Compound & Space group & Method & Unit cell volume [Å³] & Number of formula units Z \\
\hline
alpha-cobalt(II) metavanadate & - & r²SCAN+U & 201.1 & 2 \\
orthorhombic TiZr$_{14}$Hf & Amm2 & r2SCAN & 735.0 & 2 \\